Simulation summary

r²SCAN + SOC predicts that p-type carriers in pyrochlore yttrium pyrogermanate (space group Fd-3m) has a thermoelectric power (TEP) at 600 K with doping of 1e+18 per cubic centimetre of 826 uV/K, a thermoelectric power (TEP) at 600 K with doping of 1e+19 per cubic centimetre of 628 uV/K, a thermoelectric power (TEP) at 600 K with doping of 1e+20 per cubic centimetre of 429 uV/K and a thermoelectric power (TEP) at 600 K with doping of 1e+21 per cubic centimetre of 230 uV/K. r²SCAN gives Al1 Ca1 Sn1 (space group Pnma) a resistivity–mean free path product along the worst axis of 33.1 ×10⁻¹⁶ Ω m². r²SCAN predicts that Al1 Ga1 Ru2 (space group P4/mmm) has a bulk modulus K of 226 GPa. HSE06 + SOC predicts that p-type carriers in β-calcium pentafluoroaluminate (remark: The holes are so heavy that they may hop rather than move in bands, which the calculation assumes) has a thermoelectric power (TEP) at 900 K with doping of 1e+18 per cubic centimetre of 860 uV/K, a thermoelectric power (TEP) at 900 K with doping of 1e+19 per cubic centimetre of 662 uV/K, a thermoelectric power (TEP) at 900 K with doping of 1e+20 per cubic centimetre of 464 uV/K and a thermoelectric power (TEP) at 900 K with doping of 1e+21 per cubic centimetre of 263 uV/K. r²SCAN+rVV10 gives C<sub>31</sub>H<sub>41</sub>ClCuN<sub>5</sub>O (space group P1) a 2p-projected electron count per C site in the occupied bands of 2.7, a carbon 2p band centre (filled states only, valence band top at zero) of -6.17 eV, a 2p-projected electron count per O site in the occupied bands of 4.7, an oxygen 2p band centre (filled states only, valence band top at zero) of -4.49 eV, a 3p-projected electron count per Cl site in the occupied bands of 5.7 and a chlorine 3p band centre (filled states only, valence band top at zero) of -3.14 eV. r²SCAN gives Ga1 Mn1 Pt1 Zn1 (space group I-4m2) a Fermi-level density of states g(E<sub>F</sub>) in the presence of SOC of 0.28 per eV per atom. PET-OMat-S (machine-learned potential) predicts that Au3 In3 S3 Se1 Te2 (space group Cm) has a maximum zone-centre vibrational frequency of the computational cell of 211.0 1/cm and a mixing enthalpy with respect to R3m AuInSTe and R3m AuInSSe of 0.465 meV per atom. r²SCAN predicts that Am1 Na1 O8 W2 (space group I-4) has a VBM offset between the two spin channels of 1.84 eV and a spin splitting between the conduction band edges of 1.89 eV.